a learned potential, quasi-harmonic to first order, at constant pressure, without any electrons' part, on a structure that the potential relaxed and DFT didn't predicts that BeGa2O4 [I-42d] has a MLIP-predicted specific heat at constant pressure at 300 K of 116.2 J/(mol K).